Calculated properties

We ran DFT (r2SCAN) on NbAs (I4_1md) and found that its conventional cell volume (Z = 4) is 141.9 Å³.